Computed values

r²SCAN+rVV10 gives KPuBr4 (space group C2/m) a site-resolved magnetic moment (Pu) of 4.80 μB.